Task: estimate the r²SCAN+rVV10 result for the hexagonal zirconium(10-11)/cubic titanium carbide (100) interface.
Answer: work per unit area to separate the interface into two free surfaces 3.73 J/m^2, shortest nearest-neighbor distance across the interface 2.25 angstrom and interfacial contact potential -0.719 eV

Q: What does r2SCAN meta-GGA give for W2RhIr2B5 (Imm2)?
A: The electric field gradient (EFG) Vzz at tungsten nuclei is 11.4 ×10²¹ V/m², the W-site field-gradient asymmetry parameter is 0.50, the electric field gradient (EFG) Vzz at rhodium nuclei is -6.10 ×10²¹ V/m² and the Rh-site field-gradient asymmetry parameter is 0.80.

Q: What does r²SCAN+D3(BJ) give for Mo2Se3Te (C2/m)?
A: The formation energy is -0.63 eV atom⁻¹.

Q: What does r2SCAN meta-GGA give for orthorhombic perovskite BaHfS3?
A: The wavenumber of the highest-lying longitudinal polar phonon is 384 cm^-1.